Computed values

Crystal & Symmetry & Theory & Remark & Result \\
\hline
tetragonal ordered InP0.25As0.5Sb0.25 & P-4m2, tetragonal & r2SCAN-L & - & volume of the conventional unit cell (8 atoms) 236.6 Å³ \\
Mo2Ru3Al & Cmmm & r2SCAN & - & volume of the conventional unit cell 170.1 Å³; number of atoms in the cell 12 \\
trigonal Hg2MgSSe2 & P3m1, trigonal & r2SCAN & - & volume of the conventional unit cell (12 atoms) 326.9 Å³ \\
rhombohedral ordered Mg0.8Hg0.2S & R-3m, rhombohedral & MACE-MPA-0 (machine-learned potential) & - & volume of the conventional unit cell (hexagonal axes, 30 atoms) 563.1 Å³ \\
ZrPd5Zn & P4/mmm & HSE06 & - & volume of the conventional unit cell 113.5 Å³; number of formula units Z 1; volume per atom 16.21 Å³ \\
MnPbO3 & R-3 & HSE06 & doubtful: it relaxed to a cell whose proportions differ from the given one's by over 8% & volume of the conventional unit cell (hexagonal axes) 524.9 Å³; number of formula units Z 6; volume per atom 17.50 Å³ \\
tetragonal TaMoO2(PO4)2 & P4/n, tetragonal & r2SCAN & - & volume of the conventional unit cell 326.8 Å³; number of atoms in the cell 28 \\
monoclinic Sr5Ca3CoFe7O24 & Cm, monoclinic & r2SCAN+U & - & volume of the conventional unit cell (Z = 2) 892.0 Å³ \\
rhombohedral AsP & R-3m, rhombohedral & r2SCAN+D3(BJ) & - & volume of the conventional unit cell (hexagonal axes, Z = 6) 240.4 Å³ \\
trigonal Cs3Ta2NbO9 & P-3m1, trigonal & SevenNet-l3i5 (machine-learned potential) & - & volume of the conventional unit cell 214.9 Å³; number of atoms in the cell 15 \\
monoclinic C12H18N4 & P2_1/c, monoclinic & r2SCAN+rVV10 & - & volume of the conventional unit cell (68 atoms) 570.5 Å³; volume per atom 8.390 Å³ \\
Ti2W2CoAl7 & Imm2 & PBEsol & - & volume of the conventional unit cell 350.5 Å³; number of formula units Z 2; volume per atom 14.61 Å³ \\